First-principles data

According to MS-PBEl, SrAuSb (space group P-6m2) has a conventional cell volume (3 atoms) of 86.89 Å³ and a volume per atom of 28.96 Å³. According to PET-OMat-S (machine-learned potential), rhombohedral BiScO3 (bismuth scandium oxide) (space group R3c, rhombohedral) has a conventional cell volume (hexagonal axes, 30 atoms) of 421.7 Å³ and a volume per atom of 14.06 Å³. According to HSE06 hybrid DFT, cubic ordered Rb0.2Li0.8F (space group F-43m, cubic) has a conventional cell volume (40 atoms) of 525.2 Å³ and a volume per atom of 13.13 Å³. According to HSEsol, hexagonal CsBaSb (space group P6_3/mmc, hexagonal) has a conventional cell volume (Z = 2) of 242.7 Å³.